| compound | space group | theory | net magnetic moment [μB/formula unit] |
|---|---|---|---|
| Na₂BeF₄ | P2₁/c | r2SCAN | 0.00 |